Simulation summary

* Sc2Te3 in R-3m: r2SCAN+rVV10 E_exf 18.6 meV/Å^2, exfoliation energy E_exf 55 meV/atom, single-layer ionisation potential 5.65 eV